1. Fe2 Ge2 U1 (I4/mmm): r²SCAN density 9.68 g/cm³
2. LiTaOsSn (F-43m): HSE06 mean electron effective mass 0.42 electron masses
3. tetragonal lead titanate: r2SCAN0 calculated band gap 4.1 eV
4. CaLa2Te3 (P-3m1): r2SCAN+rVV10 shear modulus 25.9 GPa, Young's modulus 66.7 GPa, Poisson ratio 0.29, density 5.85 g/cm³, hydrostatic bulk modulus 51.9 GPa, universal anisotropy index 2.7
5. Ag$_{2}$In$_{2}$Se$_{3}$S (C2), S vacancy, growth conditions giving the lowest defect formation energy: r2SCAN+rVV10 with HSE06 band edges formation energy with Fermi level in mid gap 1.49 eV
6. Sc4Cr2O9 (P-3c1): HSE06 calculated band gap 4.8 eV
7. intermetallic Zr$_{5}$CuBi$_{3}$ (P6$_{3}$/mcm): r²SCAN density 9.66 g/cm³, energy above competing phases -67 meV/atom, cohesive energy 4.84 eV/atom, states at Fermi level 0.50 per eV per atom
8. SnGe$_{5}$Se$_{5}$Te (P2/m): AM05 reflectance at 589 nm 75.55 %, refractive index at 589 nm 3.779, extinction coefficient at 589 nm 6.243, refractive index at 193 nm 1.389, extinction coefficient at 193 nm 1.629